Simulation summary

crystal	case	functional	transition level above valence band (+2/+1) [eV]	transition level below conduction band (+2/+1) [eV]	transition level above valence band (+1/0) [eV]	transition level below conduction band (+1/0) [eV]	transition level above valence band (0/-1) [eV]	transition level below conduction band (0/-1) [eV]
m-HfO2	Zr_Hf-V_O	HSE06	3.58	2.10	4.02	1.67	5.15	0.54